Simulation summary

Within PBEsol, NbV2TiO8 in Cmmm, #65 is found to have a cell volume V (24 atoms) of 249.4 Å³. Within r²SCAN, Mg6Ag3Ga in P21/m is found to have a unit cell volume of 375.6 Å³, a number of atoms in the cell of 20 and a volume per atom of 18.78 Å³. NbFe2Au7 in P4/nmm was studied in r²SCAN, where its volume of the conventional unit cell (Z = 6) equals 983.4 Å³. Within MS2, Nb2SSi in P63/mmc, #194 is found to have a cell volume V (Z = 2) of 128.6 Å³. Al4N2AsSb in Pmm2, #25 was studied in TM, where its conventional cell volume (8 atoms) equals 130.4 Å³ and its volume per atom equals 16.30 Å³. Within PBEsol, Ga4AlN4Sb in R3m is found to have a unit cell volume (hexagonal axes) of 421.5 Å³, a number of formula units Z of 3 and a volume per atom of 14.05 Å³. NiK2H5 in P4/mmm, #123 was studied in r²SCAN, where its conventional cell volume (16 atoms) equals 244.8 Å³. Within PET-OMAD-S (machine-learned potential), Cu4RuY5 in P4/mmm, #123 is found to have a unit cell volume of 198.8 Å³, a number of formula units Z of 1 and a volume per atom of 19.88 Å³. BiInS2 in R-3m was studied in HSE06, where its volume of the unit cell (hexagonal axes, Z = 3) equals 317.8 Å³. Rh3Ca4H12 in Im-3m, #229 was studied in r²SCAN, where its unit-cell volume (38 atoms) equals 382.7 Å³. Within HSE06, Al4CuPtLa2 in Amm2, #38 is found to have a unit-cell volume (16 atoms) of 334.9 Å³. cubic spinel zinc orthogermanate was studied in PBE, where its volume of the unit cell (56 atoms) equals 602.6 Å³ and its volume per atom equals 10.76 Å³.